We ran DFT-PBE on AgNiO2 (space group Cmcm) and found that its total magnetic moment is 0.00 μB per formula unit.
When MgMnGe (space group P4/nmm) is calculated with r2SCAN+rVV10, the net magnetic moment is 0.00 μB per formula unit.